compound, symmetry, case, method, percentage ratio of third-order to harmonic forces under classical thermal sampling, four-phonon percentage of the total scattering rate of heat-carrying phonons, percentage contribution of tunneling to thermal conductivity
pentaniobium trisilicide (Nb5Si3), "I4/mcm, no. 140", T = 300 K, r²SCAN, 12, 4, 2